With r2SCAN+rVV10, we obtain for magnesium zinc selenide (Mg3ZnSe4) (P-43m) a rate of change of the top mode's frequency with pressure of 6.6 cm-1/GPa, a mode Grüneisen parameter γ of the highest optical phonon of 1.15, a min. Grüneisen γ (modes ≥ 50 cm-1) of -1.7 and a volumetric elastic modulus of 54 GPa. Calculations on TaPt9In2 (P4/mmm) with DFT (r2SCAN) yield a modulus of elasticity in shear of 82.6 GPa, a tensile modulus of 222 GPa, a lateral contraction ratio ν of 0.34, a density of 18.7 g/cm3, a bulk modulus −V(∂P/∂V) of 233 GPa and an elastic anisotropy (universal index) of 0.32. With rev-vdW-DF2, we obtain for CsCl-type LaAs a mean density of states in a window of roughly ±0.2 eV centred on EF of 0.491 states/eV per atom and a Fermi velocity averaged over the Fermi surface of 3.439 10⁵ m/s. With r2SCAN+rVV10, we obtain for mercury cadmium sulfide (HgCd3S4) (Pmn21) an elastic constant C11 of 83.7 GPa, an elastic constant C12 of 55.0 GPa, an elastic constant C13 of 47.8 GPa, an elastic constant C22 of 83.6 GPa, an elastic constant C23 of 47.8 GPa and an elastic constant C33 of 94.4 GPa. With DFT (r2SCAN), we obtain for LaMg5Ga2 (Immm) a bulk elastic modulus of 50 GPa. With hybrid DFT (HSE06), we obtain for chalcopyrite CdSnP2 (I-42d) a minimum direct CB1–CB2 splitting near the CBM (HSE06, up to 5 eV) of 0.93 eV. Calculations on Au(Zn)[0] in Ti-Au-Zn compound TiAuZn2 (Fm-3m) (32-atom simulation cell) with DFT (PBEsol) yield a mean density of states in a window of roughly ±0.4 eV centred on EF of 0.752 states/eV per atom. With DFT (r2SCAN), we obtain for melt-quenched amorphous Si0.51Al0.38P0.11O1.865 (remark: a learned potential made the glass) an εs of 5.143. With DFT (r2SCAN), we obtain for Nowotny phase Nb5Si3N a density of states at the Fermi level of 0.35 per eV per atom. Calculations on the Mg-Mn-Al compound Mg17MnAl11 (Cm) with DFT (r2SCAN) yield a Mn 3d projected DOS at the Fermi level (states/eV per Mn atom) of 0.86 and an Al 3p projected DOS at the Fermi level (states/eV per Al atom) of 0.32. Calculations on lithium americium oxide (LiAm2O3) (Immm) with hybrid DFT (HSE06) yield a computed bandgap Eg for a single spin orientation of 4.54 eV. Calculations on calcium iron fluoride (CaFeF4) (I4/mcm) with hybrid DFT (HSE06) yield a highest Fe on-site moment magnitude within atom-centered spheres of 3.46 Bohr magnetons.